First-principles data

Ge2Sb2S5 (space group Cm) by PET-OMat-S (machine-learned potential) -> unit cell volume (18 atoms) 438.1 Å³